DFT results

HfZnGa in Imma | r2SCAN meta-GGA | Hf-5d N(EF) per eV per Hf atom 1.05 | Zn-3d N(EF) per eV per Zn atom 0.020 | Ga-4s N(EF) per eV per Ga atom 0.012 | Ga-4p N(EF) per eV per Ga atom 0.18
LiScGe in P-62m, (21-31) surface | r2SCAN meta-GGA | γ_surf 1.34 J/m²
Sb1.875Y0.125S3 in Pnma, random solid solution | r2SCAN+rVV10 | average antimony–sulfur nearest-neighbour (NN) separation 2.65 Å | average yttrium–sulfur nearest-neighbour (NN) separation 2.77 Å
monoclinic Fe2OCl4 in C2/m | r2SCAN+U+rVV10 | formation enthalpy -1.13 eV per atom
amorphous Mg7Ga2Zn | r2SCAN meta-GGA (remark: a learned potential made the glass) | resistivity ρ at 300 K (Kubo-Greenwood) 68.7 uOhm cm
tetragonal TaVMn4Ga2 in I4/mmm | MACE-MPA-0 (machine-learned potential) | wavenumber of the lowest-lying optical phonon at the Brillouin zone centre (negative if imaginary) 119.5 cm-1
Sc gate electrode on amorphous ZrO2 | r2SCAN meta-GGA (remark: a learned potential made the glass; this method failed a lab check: effective work function on HfO₂) | gate electrode EWF 3.639 eV
NiAl4 in P3121 | SevenNet-l3i5 (machine-learned potential) | formation enthalpy -0.31 eV per atom
orthorhombic TaNbVMo in Imm2 | r2SCAN meta-GGA | CIELAB lightness L* 80 | CIELAB a* 1 | CIE 1976 b* coordinate 1 | C* (CIELAB color) 1
Cd2ZnO3 in Imm2, O vacancy, site 2b at 0 0.5 0.72, in the growth that favours it most | r2SCAN with HSE06 band edges (remark: further charges may be stable) | formation energy (EF = Eg/2) -0.63 eV
orthorhombic TiCrCo in Imma | r2SCAN meta-GGA | spectral reflectance R(λ) at 450 nm 59 % | spectral reflectance R(λ) at 550 nm 59 % | spectral reflectance R(λ) at 633 nm 61 % | spectral reflectance R(λ) at 650 nm 61 %
orthorhombic ZnGeN2 in Pna2_1, N 1s core level, reference: TiN, in space group 225 | r2SCAN meta-GGA | core-level-to-VBM binding energy difference 395.90 eV | XPS chemical shift -1.27 eV | initial-state CLS -2.16 eV | core-hole screening contribution to the binding energy shift 0.89 eV